| Crystal | Space group | Case | experimental value | Method | Remark | Result |
|---|---|---|---|---|---|---|
| As1 Au3 Ca4 | I4/mmm, No. 139 | - | - | r2SCAN meta-GGA | - | Vzz at the Ca nucleus -0.35 ×10²¹ V/m²; electric field gradient asymmetry η at the calcium nucleus 0.96; absolute value of eQV_zz/h at the calcium nucleus 0.344 MHz; max. NQR freq. (Ca) 0.066 MHz; Vzz at the As nucleus 2.33 ×10²¹ V/m²; electric field gradient asymmetry η at the arsenic nucleus 0.00 |
| Rh1 Ta5 | Cmmm, No. 65 | neutral Rh antisite on the Ta site (Rh_Ta) (next to 2 Rh and 12 Ta), 36-site supercell, μ_Ta at the Ta-rich limit | - | optPBE-vdW | doubtful: it includes the strain energy of another functional's geometry | formation energy E_f 0.6 eV |
| Cs1 N2 Nb1 | Fd-3m, No. 227 | - | - | r2SCAN meta-GGA | - | formation energy from the elements -1.0 eV/atom |
| Mg1 Mn2 O12 V4 | C2, No. 5 | - | - | HSE06 hybrid DFT | - | magnitude of the largest Mn magnetic moment within atomic spheres 4.21 μB; magnitude of the largest V magnetic moment within atomic spheres 0.71 μB |
| Ca2 Pd6 Te1 | C2/m, No. 12 | - | - | r2SCAN meta-GGA | - | ε2^inter(3 eV) 10; ε2^inter(5 eV) 5.3 |
| Cu1 Hf1 Ti1 | I4mm, No. 107 | - | - | r2SCAN meta-GGA | - | distance between the nearest titanium and copper atoms 2.65 Å; distance between the nearest hafnium and copper atoms 2.86 Å |
| Ca1 La2 Nb1 O6 | R-3, No. 148 | - | - | r2SCAN meta-GGA | - | distance to the convex hull 74 meV per atom; cohesive energy 6.69 eV/atom; theoretical density 5.91 g/cc |
| C18H16N2S2 | P-1, No. 2 | - | - | r2SCAN+rVV10 | - | carbon 2p occupation number per atom 2.8; VBM-referenced center of mass of the occupied C 2p partial DOS -5.16 eV; hydrogen 1s occupation number per atom 0.6; VBM-referenced center of mass of the occupied H 1s partial DOS -5.58 eV; nitrogen 2p occupation number per atom 3.2; VBM-referenced center of mass of the occupied N 2p partial DOS -3.87 eV |
| Ag1 C1 N1 | R3m, No. 160 | -1% (11-20) biaxial strain | unstrained Ag1 C1 N1 (R3m): refractive index = 1.685 (at 589 nm, least principal value) | G0W0+BSE | - | Eb^exc of the direct-exciton ground state 0.963 eV; energy of the first bright exciton 4.970 eV; refractive index at 589 nm including excitonic effects 1.894 |
| Sc2Pt2In3Al | Cm | - | - | r2SCAN meta-GGA | - | Sc 3d partial density of states at the Fermi level per eV per Sc atom 0.74; Pt 5d partial density of states at the Fermi level per eV per Pt atom 0.14; In 5s partial density of states at the Fermi level per eV per In atom 0.023; In 5p partial density of states at the Fermi level per eV per In atom 0.26; Al 3p partial density of states at the Fermi level per eV per Al atom 0.22 |
| La1 Sb6 Y5 | C2/m, No. 12 | - | - | r2SCAN+rVV10 | - | density of states at the Fermi level with spin-orbit coupling 0.12 per eV per atom |
| Sn1 Te2 | R-3m, No. 166 | - | - | r2SCAN+rVV10 | - | N(E) within ~0.2 eV of EF 0.543 states/eV per atom; average Fermi velocity 5.068 10⁵ m/s |
| Al1 Cu2 Sc1(111) surface | Fm-3m, No. 225 | outermost layer Cu, subsurface Al | - | r2SCAN meta-GGA | - | electron work function 4.1 eV |
| As1 Ga1 Ge2 Si4 | I-42m, No. 121 | - | - | r2SCAN meta-GGA | - | modulus of rigidity 60 GPa; Young's modulus E 144 GPa |
| Ba2 In1 S5 Ti1 | Cmc21, No. 36 | - | - | HSE06 hybrid DFT | - | magnitude of the largest Ti magnetic moment within atomic spheres 0.80 μB |
| Si0.89Al0.11O0.993N0.635 glass | - | - | - | r2SCAN+rVV10 | a learned potential made the glass | clamped-ion relative permittivity 2.97; static permittivity εs 6.36 |
| BaSc2F8 | C2/m | - | - | r2SCAN meta-GGA | - | distance to the convex hull 16 meV per atom; cohesive energy 5.81 eV/atom; theoretical density 4.65 g/cc |
| Cd3 Hg1 S1 Se2 Te1 | Cm, No. 8 | - | - | Stillinger-Weber (force field) | - | bulk modulus B0 52 GPa |
| H4 K2 Zn1 | Pnma, No. 62 | - | - | r2SCAN meta-GGA | - | hole–LO-phonon Fröhlich coupling αh 5.28; hole polaron binding energy 302 meV; effective longitudinal optical phonon frequency 53 meV |
| ordered In0.1875Ga0.8125 | Pmm2, No. 25 | - | - | r2SCAN meta-GGA | - | theoretical band gap 0.0 eV |
| Cu1 In1 Te2 | Pmn21, No. 31 | - | - | r2SCAN+rVV10 | - | copper 3d occupation number per atom 9.8; centre of gravity of the occupied Cu 3d states with respect to the Fermi energy -2.61 eV; indium 5s occupation number per atom 1.2; centre of gravity of the occupied In 5s states with respect to the Fermi energy -6.87 eV; indium 5p occupation number per atom 1.7; tellurium 5s occupation number per atom 1.7 |
| BeTe(110) deposited on AlInAs2(112) [zincblende (110)] | - | - | - | HSE06 hybrid DFT | not checked against measurements | VBM of BeTe relative to AlInAs2 -0.15 eV; CBM of BeTe relative to AlInAs2 0.82 eV |
| Cu1 Gd2 O4 | I4/mmm, No. 139 | - | - | r2SCAN+U | - | total magnetic moment per atom 0.0 μB per atom |
| 80SiO2–14.3La2O3–5.7ZrO2 glass (mol%) | - | - | - | r2SCAN+rVV10 | a learned potential made the glass | specific heat capacity in the harmonic approximation at 500 K 0.661 J/g·K; specific heat capacity in the harmonic approximation at 600 K 0.697 J/g·K |